First-principles data

PET-MAD-S 1.6 (machine-learned potential) run on Rh1 Ti2 (I4/mmm) finished: cell volume V = 91.36 Å³, number of atoms in the cell = 6